Computed values

Crystal	Space group	Theory	Result
CaAg₂	Imma	r2SCAN+D3(BJ)-ATM	unit-cell volume (12 atoms) 271.8 Å³; volume per atom 22.65 Å³
Pd₄PbBi₂P	Imm2	r2SCAN	unit-cell volume 328.6 Å³; number of atoms in the cell 16
WAgPtNi	I4̄m2	PET-OMat-S (machine-learned potential)	unit-cell volume 117.7 Å³; number of atoms in the cell 8
L12 ScGa₃	Pm3̄m	CHGNet 0.3.0 (machine-learned potential)	unit-cell volume (4 atoms) 70.33 Å³; volume per atom 17.58 Å³
Zn₃Al	Pm3̄m	PET-OMat-S (machine-learned potential)	unit-cell volume (Z = 1) 61.79 Å³
C₉H₃BCl₄F₂N₂	P1̄	r2SCAN+D4	unit-cell volume (Z = 2) 574.9 Å³
CaRhSn2	Cmcm	r2SCAN	unit-cell volume 355.4 Å³; number of formula units Z 4
T′-neodymium cuprate	-	LAK	unit-cell volume (14 atoms) 197.4 Å³
Na3Fe(AsO4)(BO3)	P21/m	r2SCAN+U	unit-cell volume 318.5 Å³; number of atoms in the cell 26
Sr2YFe3O8	P4/mmm	r2SCAN+U	unit-cell volume (Z = 1) 174.9 Å³
WVN₂	P6̄	vdW-DF2	unit-cell volume (12 atoms) 121.7 Å³
ordered In₀.₆₂₅Ga₀.₃₇₅Te₀.₅Se₀.₅	P3m1	MACE-MPA-0+D3(BJ) (machine-learned potential)	unit-cell volume 488.4 Å³; number of atoms in the cell 16
CaB₂S₄	R3̄	r2SCAN	unit-cell volume (hexagonal axes, 63 atoms) 1318 Å³; volume per atom 20.92 Å³
Cr₅AlC₄	P6₃/mmc	r2SCAN	unit-cell volume (20 atoms) 199.2 Å³
UMoO₆ (uranyl molybdate)	P1̄	r2SCAN+rVV10	unit-cell volume (32 atoms) 461.4 Å³
ordered In₀.₅Ga₀.₅Sb	P3m1	PBEsol	unit-cell volume 126.3 Å³; number of atoms in the cell 4; volume per atom 31.57 Å³